Calculations on the lithium palladium sulfide LiPdS [No. 129] with r2SCAN yield a total spin moment of 1.0 μB per formula unit.
Calculations on Th3SbN3 [P42/mnm] with r2SCAN yield a magnetic moment of 0.00 μB/formula unit.
With rSCAN, we obtain for Cd2MnZnTe4 [Cm] (remark: another spin order may be lower) a magnetic moment per formula unit of 5.00 μB.
With r2SCAN, we obtain for Sr2HfNbO6 [C2/m] (remark: the magnetic order is undecided) a total spin moment per formula unit of 0.00 μB.
Calculations on the titanium tantalum nitride TiTaN2 [No. 166] with revTPSS yield a total spin moment per formula unit of 0.00 μB.
With r2SCAN+rVV10, we obtain for the niobium telluride Nb2Te [No. 12] a net moment of 0.00 μB/formula unit.
Calculations on nickelous oxide (NiO) [No. 225] with MS2 (remark: not the ground state) yield a magnetic moment of 2.0 μB/formula unit.
With r2SCANh, we obtain for the zinc scandium sulfide ZnSc2S4 [No. 227] a total spin moment of 0.00 μB/formula unit.
Calculations on RbSiON [No. 45] with r2SCAN yield a magnetic moment of 0.00 μB per formula unit.
With r2SCAN+rVV10, we obtain for NaMn2SbS [I41md] a magnetic moment of 0.00 μB per formula unit.
With r2SCAN+rVV10, we obtain for the barium copper arsenide BaCu4As2 [No. 166] a net magnetic moment per formula unit of 0.00 μB.
With r2SCAN+rVV10, we obtain for MnFeSe2I [No. 160] a magnetic moment of 0.00 μB/formula unit.
Calculations on MnPd3Pt2 intermetallic [No. 5] with PBEsol+SOC (remark: not the ground state) yield a total spin moment per formula unit of 4.57 μB.
Calculations on the sodium lead magnesium chloride NaPbMgCl6 [No. 163] with r2SCAN+rVV10 yield a total spin moment per formula unit of 1.00 μB.
With r2SCAN+rVV10, we obtain for In4GeSb2Te [No. 121] a net moment of 0.00 μB/formula unit.
With r2SCAN+rVV10, we obtain for rock-salt GaN [Fm-3m] a magnetic moment of 0.00 μB/formula unit.
With r2SCAN, we obtain for FeCoNi2 intermetallic [No. 164] (remark: another spin order may be lower) a net magnetic moment of 6.08 μB per formula unit.
Calculations on AlGe [P-1] with r2SCAN yield a net magnetic moment of 0.00 μB per formula unit.
Calculations on tricopper germanide (Cu3Ge) [No. 194] with r2SCAN yield a net moment per formula unit of 0.00 μB.
With LDA, we obtain for the copper tin oxide CuSnO2 [No. 74] (remark: not the ground state) a magnetic moment per formula unit of 0.00 μB.
Calculations on Cr2TiSe4 [C2/m] with r2SCAN yield a magnetic moment of 8.00 μB per formula unit.
With r2SCAN, we obtain for the tin molybdenum oxide SnMoO5 [No. 2] a net moment of 0.00 μB per formula unit.
Calculations on InAsS [No. 62] with vdW-DF3-opt2 yield a net moment of 0.00 μB per formula unit.
With PBE, we obtain for Heusler Ni2MnSb [Fm-3m] a total magnetic moment of 4.03 μB/formula unit.
Calculations on the calcium phosphide Ca8P5 [No. 38] with r2SCAN+rVV10 yield a magnetic moment of 1.00 μB/formula unit.
With r2SCAN, we obtain for MnInAl2 intermetallic [No. 139] (remark: other calculations of this phase find no net moment) a total spin moment of 2.72 μB per formula unit.
With r2SCAN, we obtain for the sodium gold ruthenium oxide Na3AuRu4O12 [No. 146] a total spin moment per formula unit of 0.00 μB.
With r2SCAN, we obtain for the tantalum antimonide TaSb [No. 198] a magnetic moment of 0.00 μB per formula unit.
With r2SCAN, we obtain for Cs2Sr(O2)2 [No. 70] a total spin moment of 0.00 μB/formula unit.
With PBE+U, we obtain for the barium tantalum chromium oxide Ba3Ta2CrO9 [No. 12] (remark: other calculations of this phase find no net moment) a total magnetic moment of 4.00 μB/formula unit.
Calculations on BaLaMnF7 [P21] with r2SCAN+U yield a magnetic moment of 0.00 μB per formula unit.
Calculations on the rubidium sodium neptunium fluoride RbNaNpF6 [No. 163] with r2SCAN yield a net magnetic moment per formula unit of 0.00 μB.